Compound, Space group, Functional, Elastic constant (C11) [GPa], Elastic constant (C12) [GPa], Elastic constant (C13) [GPa], Elastic constant (C33) [GPa], Elastic constant (C44) [GPa], Elastic constant (C66) [GPa]
La2Pt4GeSi3, P-4m2, r2SCAN, 235, 80.1, 125, 222, 72.2, 26.8